DFT results

## WCoB (Pnma)
HSE06 + SOC results
undoped conductivity over relaxation time (c, 300 K): 72 ×10¹⁸ per Ω m s
undoped conductivity over relaxation time (c, 600 K): 73 ×10¹⁸ per Ω m s
undoped conductivity over relaxation time (c, 900 K): 75 ×10¹⁸ per Ω m s

## Cd5STe4 (I-4), +2.25% shear strain between [001] and [110]
r2SCAN meta-GGA results
lowest optical phonon at the zone centre (negative if imaginary): 41.31 cm⁻¹

## Mo4InGeC2 (P-6m2)
PET-MAD-S 1.6 (machine-learned potential) results
lowest optical phonon at the zone centre (negative if imaginary): 68.01 cm⁻¹

## GeAsTe (Pnna), temperature: 900, bands: hse06, carriers: electrons, doping: 19
strained cells' levels (r²SCAN, without spin-orbit coupling) results
electrons' deformation potential: 1.4 eV

## C7H14INaO6 (C2221)
r²SCAN+rVV10 shifted to the HSE06 gap results
refractive index at 589 nm (along a): 1.62
refractive index at 589 nm (along b): 1.61
refractive index at 589 nm (along c): 1.63

## FePb2TaO6 (I4/m)
MACE-MPA-0 (machine-learned potential) results
remark: not the ground state
volume: 13 Å³ per atom

## TaRh4Al5 (P4/mmm)
DFT-LDA results
formation energy: -0.9 eV per atom

## lithium niobate-type MgTiO3, -1% uniaxial strain along [11-20]
HSE06+BSE results
binding energy of the lowest direct exciton: 0.900 eV
energy of the lowest bright exciton: 4.507 eV
refractive index at 589 nm with excitons: 2.296
observed: unstrained MgTiO3 (geikielite (hexagonal), R-3): refractive index 2.19 (mean index)